First-principles data

silica sodalite (SiO2) [Im-3m] was studied in PBE, where its magnetic moment equals 0.00 μB per formula unit. Within r2SCAN, the Mo-Co-Ni compound MoCoNi2 [I-4m2, tetragonal] is found to have a total magnetic moment of 0.00 μB per formula unit. CaFeO4Si [Pnma, orthorhombic] was studied in r²SCAN+U (remark: the magnetic order is undecided), where its net magnetic moment per formula unit equals 4.00 μB. the Co-Pd-Zn compound CoPd2Zn3 [P4/mmm, tetragonal] was studied in PBEsol, where its net magnetic moment per formula unit equals 0.00 μB. layered LiO2V [R-3m, rhombohedral] was studied in r2SCAN (remark: in its own antiferromagnetic order), where its total spin moment per formula unit equals 0.00 μB. Within PBEsol, PtNi2Ga [I-4m2] is found to have a magnetic moment of 0.12 μB/formula unit. BaSr2TiO5 [P4/mmm] was studied in r2SCAN, where its total magnetic moment per formula unit equals 0.00 μB. CsNaPuCl6 [P-31c] was studied in r²SCAN+rVV10, where its net moment equals 4.00 μB per formula unit. Within r²SCAN+U, RbCr2O4 [P21/m] (remark: the magnetic order is undecided) is found to have a total spin moment per formula unit of 5.00 μB. Within PBEsol, the Mn-Fe-Co compound Mn2Fe5Co3 [P2/m, monoclinic] (remark: doubtful; another spin order may be lower) is found to have a total spin moment of 6.16 μB/formula unit. Ce2ClNO [P2/m, monoclinic] was studied in PBEsol (remark: another spin order may be lower), where its total magnetic moment equals 2.00 μB per formula unit. Within HSE06, BaSrCaWO6 [Cm] is found to have a total magnetic moment of 0.00 μB/formula unit. Within r²SCAN+U, the lithium lead cerium bromide LiPbCeBr6 [P-31c, trigonal] is found to have a net magnetic moment per formula unit of 1.00 μB. MoS2Te2W [Pmc21, orthorhombic] was studied in r²SCAN+rVV10, where its net magnetic moment equals 0.00 μB/formula unit. Al2BrGaK4O12Si3 [Cc, monoclinic] was studied in r2SCAN, where its magnetic moment per formula unit equals 0.00 μB. Within r2SCAN, the Sr-Cd compound SrCd4 [I4/mmm, tetragonal] is found to have a magnetic moment of 0.00 μB per formula unit. Within r2SCAN, the V-Co-Al compound VCo5Al2 [R-3m, rhombohedral] (remark: doubtful; another spin order may be lower) is found to have a net magnetic moment of 6.84 μB per formula unit. La3FeO6 [Cmc21] was studied in TASK, where its net magnetic moment per formula unit equals 5.00 μB. Within r2SCAN, the strontium molybdenum oxide SrMo2O5 [Pmma, orthorhombic] is found to have a net moment per formula unit of 0.00 μB. Pt4CuSb3 [Pbam] was studied in r²SCAN+rVV10, where its magnetic moment equals 0.00 μB per formula unit. Within PBE, the Co-Ni-Al compound Co2NiAl [I4/mmm, tetragonal] (remark: another spin order may be lower) is found to have a total magnetic moment of 3.10 μB per formula unit. the iridium aluminum silicide Ir4Al3Si [I4/mmm, tetragonal] was studied in r2SCAN, where its magnetic moment equals 0.00 μB per formula unit. Within PBE, NaLa2IrO6 [P21/c] is found to have a net magnetic moment of 2.0 μB/formula unit. Ba2La2Cu2Ti2O11 [P4/mmm] was studied in r2SCAN, where its net magnetic moment equals 0.00 μB/formula unit.